compound; symmetry; system; functional; remark; result
CuCd2GaTe4; I-42m, #121; negative charge carriers (e⁻); HSE06+SOC; -; "Seebeck coefficient S at T = 600 K and doping concentration 1e+18 cm⁻³ -316 μV/K; Seebeck coefficient S at T = 600 K and doping concentration 1e+19 cm⁻³ -158 μV/K; Seebeck coefficient S at T = 600 K and doping concentration 1e+20 cm⁻³ -102 μV/K"
Sr2MgWN4; Pmmn; electrons; r²SCAN+SOC; -; "Seebeck coefficient S at T = 600 K and doping concentration 1e+18 cm⁻³ -628 μV/K; Seebeck coefficient S at T = 600 K and doping concentration 1e+19 cm⁻³ -430 μV/K; Seebeck coefficient S at T = 600 K and doping concentration 1e+20 cm⁻³ -234 μV/K; Seebeck coefficient S at T = 600 K and doping concentration 1e+21 cm⁻³ -70 μV/K"
Cu3NbTe3Se; R3m, #160; hole carriers; HSE06+SOC; -; "Seebeck coefficient S at T = 600 K and doping concentration 1e+18 cm⁻³ 477 μV/K; Seebeck coefficient S at T = 600 K and doping concentration 1e+19 cm⁻³ 283 μV/K; Seebeck coefficient S at T = 600 K and doping concentration 1e+20 cm⁻³ 126 μV/K; Seebeck coefficient S at T = 600 K and doping concentration 1e+21 cm⁻³ 72 μV/K"
calcite-type InBO3; -; hole carriers; r²SCAN+SOC; -; "Seebeck coefficient S at T = 600 K and doping concentration 1e+18 cm⁻³ 811 μV/K; Seebeck coefficient S at T = 600 K and doping concentration 1e+19 cm⁻³ 613 μV/K; Seebeck coefficient S at T = 600 K and doping concentration 1e+20 cm⁻³ 415 μV/K; Seebeck coefficient S at T = 600 K and doping concentration 1e+21 cm⁻³ 219 μV/K"
Sr2AlSiP; P2_1/m, #11; hole carriers; r²SCAN+SOC; The undoped crystal's own electrons and holes change the coefficient by 10 μV/K or more up to 10¹⁸ per cm³ at 600 K and up to 10¹⁹ at 900 K, and the second set's often at heavier doping and lower temperature too. Those values hang on the gap, and on giving electrons and holes the same relaxation time. r2SCAN usually makes a gap too narrow. HSE06 gives these bands a gap of 0.73 eV; "Seebeck coefficient S at T = 600 K and doping concentration 1e+18 cm⁻³ 258 μV/K; Seebeck coefficient S at T = 600 K and doping concentration 1e+19 cm⁻³ 318 μV/K; Seebeck coefficient S at T = 600 K and doping concentration 1e+20 cm⁻³ 148 μV/K; Seebeck coefficient S at T = 600 K and doping concentration 1e+21 cm⁻³ 31 μV/K"
ScGaO3; R-3, #148; hole carriers; r²SCAN+SOC; -; "Seebeck coefficient S at T = 600 K and doping concentration 1e+18 cm⁻³ 859 μV/K; Seebeck coefficient S at T = 600 K and doping concentration 1e+19 cm⁻³ 660 μV/K; Seebeck coefficient S at T = 600 K and doping concentration 1e+20 cm⁻³ 462 μV/K; Seebeck coefficient S at T = 600 K and doping concentration 1e+21 cm⁻³ 265 μV/K"
BiMgO(AsO4); P-1; holes; r²SCAN+SOC; -; "Seebeck coefficient S at T = 600 K and doping concentration 1e+18 cm⁻³ 724 μV/K; Seebeck coefficient S at T = 600 K and doping concentration 1e+19 cm⁻³ 526 μV/K; Seebeck coefficient S at T = 600 K and doping concentration 1e+20 cm⁻³ 329 μV/K; Seebeck coefficient S at T = 600 K and doping concentration 1e+21 cm⁻³ 140 μV/K"
Ca3TeS2; P-3m1; holes; HSE06+SOC; -; "Seebeck coefficient S at T = 600 K and doping concentration 1e+18 cm⁻³ 527 μV/K; Seebeck coefficient S at T = 600 K and doping concentration 1e+19 cm⁻³ 330 μV/K; Seebeck coefficient S at T = 600 K and doping concentration 1e+20 cm⁻³ 144 μV/K; Seebeck coefficient S at T = 600 K and doping concentration 1e+21 cm⁻³ 40 μV/K"
gittinsite (CaZrSi2O7); -; negative charge carriers (e⁻); HSE06+SOC; -; "Seebeck coefficient S at T = 600 K and doping concentration 1e+18 cm⁻³ -756 μV/K; Seebeck coefficient S at T = 600 K and doping concentration 1e+19 cm⁻³ -558 μV/K; Seebeck coefficient S at T = 600 K and doping concentration 1e+20 cm⁻³ -360 μV/K; Seebeck coefficient S at T = 600 K and doping concentration 1e+21 cm⁻³ -172 μV/K"
cubic struvite analogue CsMgAsO4·6H2O; -; negative charge carriers (e⁻); r²SCAN+SOC; -; "Seebeck coefficient S at T = 600 K and doping concentration 1e+18 cm⁻³ -498 μV/K; Seebeck coefficient S at T = 600 K and doping concentration 1e+19 cm⁻³ -302 μV/K; Seebeck coefficient S at T = 600 K and doping concentration 1e+20 cm⁻³ -127 μV/K"
HP-Bi2O3; -; hole carriers; r²SCAN+SOC; -; "Seebeck coefficient S at T = 600 K and doping concentration 1e+18 cm⁻³ 725 μV/K; Seebeck coefficient S at T = 600 K and doping concentration 1e+19 cm⁻³ 527 μV/K; Seebeck coefficient S at T = 600 K and doping concentration 1e+20 cm⁻³ 331 μV/K; Seebeck coefficient S at T = 600 K and doping concentration 1e+21 cm⁻³ 147 μV/K"
C5H6BiCl4N; Cc; holes; r²SCAN+SOC; -; "Seebeck coefficient S at T = 600 K and doping concentration 1e+18 cm⁻³ 694 μV/K; Seebeck coefficient S at T = 600 K and doping concentration 1e+19 cm⁻³ 496 μV/K; Seebeck coefficient S at T = 600 K and doping concentration 1e+20 cm⁻³ 300 μV/K; Seebeck coefficient S at T = 600 K and doping concentration 1e+21 cm⁻³ 121 μV/K"
tetragonal WSi2; -; negative charge carriers (e⁻); HSE06+SOC; -; "Seebeck coefficient S at T = 600 K and doping concentration 1e+18 cm⁻³ 0 μV/K; Seebeck coefficient S at T = 600 K and doping concentration 1e+19 cm⁻³ 0 μV/K; Seebeck coefficient S at T = 600 K and doping concentration 1e+20 cm⁻³ 0 μV/K; Seebeck coefficient S at T = 600 K and doping concentration 1e+21 cm⁻³ -2 μV/K"
NaPd3Si2; Imm2, #44; hole carriers; HSE06+SOC; -; "Seebeck coefficient S at T = 600 K and doping concentration 1e+18 cm⁻³ -13 μV/K; Seebeck coefficient S at T = 600 K and doping concentration 1e+19 cm⁻³ -13 μV/K; Seebeck coefficient S at T = 600 K and doping concentration 1e+20 cm⁻³ -14 μV/K; Seebeck coefficient S at T = 600 K and doping concentration 1e+21 cm⁻³ -12 μV/K"
RhSi3P3; P2_1, #4; negative charge carriers (e⁻); HSE06+SOC; -; "Seebeck coefficient S at T = 600 K and doping concentration 1e+18 cm⁻³ -662 μV/K; Seebeck coefficient S at T = 600 K and doping concentration 1e+19 cm⁻³ -464 μV/K; Seebeck coefficient S at T = 600 K and doping concentration 1e+20 cm⁻³ -271 μV/K; Seebeck coefficient S at T = 600 K and doping concentration 1e+21 cm⁻³ -102 μV/K"
tetragonal double perovskite Ba2HoTaO6; -; negative charge carriers (e⁻); r²SCAN+SOC; -; "Seebeck coefficient S at T = 600 K and doping concentration 1e+18 cm⁻³ -677 μV/K; Seebeck coefficient S at T = 600 K and doping concentration 1e+19 cm⁻³ -480 μV/K; Seebeck coefficient S at T = 600 K and doping concentration 1e+20 cm⁻³ -289 μV/K; Seebeck coefficient S at T = 600 K and doping concentration 1e+21 cm⁻³ -126 μV/K"